First-principles data

| Compound | Space group | Case | Functional | Remark | ω_max(Γ) [cm-1] |
|---|---|---|---|---|---|
| Cu3Au-type PtCu3 | - | ε_biax = +2.4% in the (001) plane | AM05 | without LO-TO splitting | 246 |
| TiMnRhSn | F-43m | - | PET-OMat-S (machine-learned potential) | without LO-TO splitting | 231 |